Simulation summary

At the r2SCAN level, KTmS2 [R-3m] shows a highest polar longitudinal frequency of 303 cm-1.

At the r2SCAN level, BeP2 (beryllium diphosphide) [P21/c] shows a highest polar longitudinal frequency of 665 cm-1.

According to r2SCAN, 2H-CuScO2 [P63/mmc] has a highest polar longitudinal frequency of 747 cm-1.

At the PBEsol+U level, Eu3AuO6 [P-1] shows a highest polar longitudinal frequency of 662 cm-1.